## Ba3Au4Bi2 in C2/m, no. 12
r2SCAN+rVV10 results
closest Au–Au contact distance: 2.72 Å
minimum Au–Bi interatomic distance: 2.84 Å
minimum Ba–Au interatomic distance: 3.53 Å

## Sr2Pd2Ga in C2/c, no. 15
r2SCAN results
minimum Pd–Ga interatomic distance: 2.58 Å
minimum Sr–Pd interatomic distance: 3.15 Å

## Ca2AsI in R-3m, no. 166
r2SCAN+rVV10 results
minimum Ca–As interatomic distance: 2.90 Å
minimum Ca–I interatomic distance: 3.38 Å

## NbSe2Br2 in C2/m
r2SCAN+rVV10 results
closest Se–Se contact distance: 2.28 Å
minimum Nb–Se interatomic distance: 2.61 Å
minimum Nb–Br interatomic distance: 2.76 Å